DFT results

According to DFT (r2SCAN), LiCs2PO4 (#36) has a powder d_eff of 1.18 pm/V, a largest nonlinear optical coefficient d with fundamental and second harmonic polarised in the same direction of 1.71 pm/V and a Miller's rule coefficient Δ of 0.261 pm/V.

At the r2SCAN+U level, Fe2CrTi3P6O24 (#1) shows a magnetization of 0.11 T.